First-principles data

compound & space group & case & theory & remark & result & experiment \\
\hline
amorphous Sb39As22Te39 & - & - & r2SCAN+rVV10 & a learned potential made the glass; this method failed its lab check; its conductivities tend to be low & Allen–Feldman thermal conductivity κ$_{AF}$ at T = 100 K 0.148 W/mK; Allen–Feldman thermal conductivity κ$_{AF}$ at T = 150 K 0.154 W/mK; Allen–Feldman thermal conductivity κ$_{AF}$ at T = 200 K 0.156 W/mK; Allen–Feldman thermal conductivity κ$_{AF}$ at T = 250 K 0.157 W/mK; Allen–Feldman thermal conductivity κ$_{AF}$ at T = 400 K 0.158 W/mK; Allen–Feldman thermal conductivity κ$_{AF}$ at T = 500 K 0.159 W/mK & - \\
Ti$_5$VAu$_2$ & P$\bar{4}$m2, no. 115 & - & PBEsol & - & V/N 16 Å³/atom & - \\
Ti$_2$InN MAX phase & - & evaluated at temperature T = 300 K & r2SCAN & - & median group speed of heat-carrying modes in the direction of poorest heat conduction 2.7 km/s; median heat-carrier lifetime in the least thermally conductive direction 45 ps & - \\
Mg$_3$Sb$_2$ & P$\bar{3}$m1, no. 164 & at the r2SCAN+rVV10 geometry & r2SCANh & - & calculated E$_{gap}$ 0.9 eV & band gap = 0.82 eV (hexagonal) \\
Rb2CeNpS6 & Fm-3m & - & r2SCAN+rVV10 & - & V/N 28 Å³/atom & - \\
RaSn$_2$Cl$_6$ & C2/m, no. 12 & - & r2SCAN+rVV10 & - & average atomic basin volume of radium from Bader analysis 30.7 Å³; average atomic basin volume of tin from Bader analysis 26.1 Å³; average atomic basin volume of chlorine from Bader analysis 31.1 Å³ & - \\
monoclinic As2Se3 & P21/c & (021) surface, ending in half a plane of Se over 2 As (out of As3Se2), Se (out of AsSe), AsSe (out of As2Se), Se, Se, As, half a plane of Se and 2 Se, from the bulk band edges & r2SCAN+rVV10 & - & VBM depth below vacuum 5.4 eV & - \\
monoclinic Ga$_2$Se$_3$ & - & Si-for-Ga substitution (SiGa), on the 4a site, fractional coordinates 0, 0.09, 0 & r2SCAN with HSE06 band edges & further charges may be stable & (−/+) defect level above the top of the valence band 1.79 eV; (−/+) defect level below the bottom of the conduction band 0.32 eV & - \\
VNi5Cu2 & I4/mmm & - & r2SCAN & - & magnetic moment per atom 0.0 Bohr magnetons per atom & - \\
Zn$_2$In & P6$_3$/mmc, no. 194 & (0001) surface plane & r2SCAN & - & E$_{surf}$ 0.4 J/m² & - \\
amorphous (Zr$_{0.64}$Hf$_{0.36}$)O$_2$ & - & - & r2SCAN+rVV10 & a learned potential made the glass & constant-volume specific heat (harmonic approximation, 500 K) 0.433 J/(g K); constant-volume specific heat (harmonic approximation, 600 K) 0.447 J/(g K) & - \\
W(110) contact to single-layer MoTe$_2$ & - & - & r2SCAN+rVV10 & - & unrelaxed work of separation W$_{sep}$ 1.52 J/m²; interfacial separation d$_{int}$ 2.65 Å; WF of the contact 5.10 eV; vacuum level (VL) shift due to the added sheet -0.835 eV & - \\